Calculated properties

TiGaAl2 (I4/mmm), on the lattice of ZrGaAl2 by optB88-vdW => density of states within about 0.2 eV of the Fermi level 0.444 states/eV per atom, mean Fermi velocity 4.899 10⁵ m/s
Au3Zn (Immm) by GGA-PBEsol => density of states within about 0.2 eV of the Fermi level 0.265 states/eV per atom, mean Fermi velocity 10.81 10⁵ m/s
TiMo5Si4 (P4/mmm) by GGA-PBEsol => density of states within about 0.2 eV of the Fermi level 0.881 states/eV per atom, shear modulus (Hill average) 63.23 GPa, Young's modulus (Hill average) 172.6 GPa, elastic constant C11 281.7 GPa, elastic constant C12 176.9 GPa, elastic constant C13 166.0 GPa
AgAl2S4 (P-42m) by r²SCAN+D4 => density of states within about 0.2 eV of the Fermi level 0.593 states/eV per atom
MoCr8 (I4/mmm), (1 0 1)-oriented surface, 8.1 Å slab by GGA-PBEsol => density of states within about 0.2 eV of the Fermi level 1.073 states/eV per atom
YNiAl4Si2 (R-3m) by LDA => density of states within about 0.2 eV of the Fermi level 0.245 states/eV per atom
SrRhGe3 (I4mm), at 2.5 GPa by r²SCAN => density of states within about 0.2 eV of the Fermi level 0.332 states/eV per atom
gamma-TiAl (P4/mmm) by r²SCAN => density of states within about 0.2 eV of the Fermi level 0.793 states/eV per atom, mean Fermi velocity 4.092 10⁵ m/s, shear modulus (Hill average) 77.16 GPa, Young's modulus (Hill average) 191.1 GPa, elastic constant C11 212.1 GPa, elastic constant C12 65.37 GPa; vs experiment: TiAl (L1_0, P4/mmm): Young's modulus 173 GPa (298 K); TiAl (γ, P4/mmm): shear modulus 70.1 GPa
Y2ZrRh3 (P-3m1) by GGA-PBEsol => density of states within about 0.2 eV of the Fermi level 0.659 states/eV per atom, shear modulus (Hill average) 35.59 GPa, Young's modulus (Hill average) 98.07 GPa, elastic constant C11 191.6 GPa, elastic constant C12 116.5 GPa, elastic constant C13 104.7 GPa
Ta6GaSi (P-6m2) by MS2 => density of states within about 0.2 eV of the Fermi level 1.216 states/eV per atom